Simulation summary

Formula, Symmetry, System, Theory, Remark, Result
Zr2TiC2, "C2/m, #12", "neutral Ti vacancy, 30-atom simulation cell", r²SCAN, -, mean outward shift of the defect site's first shell of neighbours 0.127 Å; largest shift of a host atom 0.164 Å
BaAg6Bi2, "P4/mmm, #123", -, r2SCAN+rVV10, -, wavelength (dip in reflectance) 670 nm; reflectance (dip in reflectance) 45 %
CaLaZn4, "Immm, #71", -, r²SCAN, -, shear modulus 24.1 GPa; Young's modulus 62.8 GPa; Poisson ratio 0.30; density 5.47 g/cm³; hydrostatic bulk modulus 50.6 GPa; universal anisotropy index 0.52
CaMg2MnS4, "I4/mmm, #139", -, r²SCAN, -, bulk over shear modulus 1.53; longitudinal sound speed 6.85 km/s; transverse sound speed 4.05 km/s; mean sound speed 4.48 km/s; Debye temperature 500 K; minimum lattice thermal conductivity 1.2 W/(m K)
AuAsTe, "Cm, #8", -, r2SCAN+rVV10, -, mean Bader basin volume (Au) 22.4 Å³; mean Bader basin volume (As) 22.6 Å³; mean Bader basin volume (Te) 28.3 Å³
double perovskite Ba2LuSbO6, -, "(110) slab, 2 O termination above Ba2LuSbO2", r²SCAN, -, surface energy 1.65 J/m²
InP3, "R-3m, #166", -, r2SCAN + spin-orbit coupling, "The undoped crystal's own electrons and holes change the coefficient by 10 μV/K or more up to 10²¹ per cm³ at 300 K, up to 10²¹ at 600 K and up to 10²¹ at 900 K, and the second set's often at heavier doping and lower temperature too. Those values hang on the overlap, and on giving electrons and holes the same relaxation time. r2SCAN can close a real gap. HSE06 gives these bands no gap", "undoped Seebeck coefficient (a, 300 K) 13 μV/K; undoped Seebeck coefficient (a, 600 K) 23 μV/K; undoped Seebeck coefficient (a, 900 K) 27 μV/K; undoped Seebeck coefficient (c, 300 K) 14 μV/K; undoped Seebeck coefficient (c, 600 K) 23 μV/K; undoped Seebeck coefficient (c, 900 K) 27 μV/K"
Mn2VO3(PO4), "Cm, #8", -, HSE, -, calculated least direct gap 2.59 eV